First-principles data

r²SCAN predicts that monoclinic LiSr2Fe2N3 (space group C2/c) has a vibrational free energy (50 K) of 57 meV/atom, a vibrational free energy (100 K) of 55 meV/atom, a vibrational free energy (200 K) of 44 meV/atom, a vibrational free energy (298 K) of 25 meV/atom, a vibrational free energy (600 K) of -73 meV/atom and a vibrational free energy (1000 K) of -258 meV/atom.